Computed values

compound  space group  method  result
Mg2Cd2S3Se  Amm2  PBEsol  volume of the unit cell 391.2 Å³; number of formula units Z 2
TiO2-B  -  SevenNet-0 (machine-learned potential)  volume of the unit cell 293.3 Å³; number of atoms in the cell 24